DFT results

Formula, Symmetry, Method, Result
HfTiNbAu, P4mm, r²SCAN, permittivity at 633 nm (ε1) -4.6; permittivity at 633 nm (ε2) 20
Sb4B2O9, P21, HSE06, net magnetic moment 0.00 μB per atom
NaGdCl4, P-1, r²SCAN+rVV10, mean spins with what they induce (Gd) 7 μB
Ag3Al5, Amm2, r²SCAN, states at the Fermi level per eV per atom of its element (Ag 4d) 0.067; states at the Fermi level per eV per atom of its element (Al 3p) 0.26
C9H7AgN2, P21, r²SCAN+rVV10, gap slope with pressure -212 meV/GPa; calculated gap slope with log volume 1.90 eV; calculated least direct gap slope with log volume 2.36 eV; hydrostatic bulk modulus 9.0 GPa
Ti4MoCu3, P4/mmm, r²SCAN, formation energy -0.10 eV per atom
ErPdAl, Pnma, r²SCAN, interband ε2 (0.5 eV) 47; interband ε2 (0.75 eV) 36; interband ε2 (1 eV) 36; interband ε2 (1.25 eV) 36; interband ε2 (1.5 eV) 30; interband ε2 (2 eV) 18
SrLaSn6, R-3m, r²SCAN, states at the Fermi level per eV per atom of its element (Sr 4d) 0.29; states at the Fermi level per eV per atom of its element (La 5d) 0.53; states at the Fermi level per eV per atom of its element (La 4f) 0.20; states at the Fermi level per eV per atom of its element (Sn 5s) 0.079; states at the Fermi level per eV per atom of its element (Sn 5p) 0.42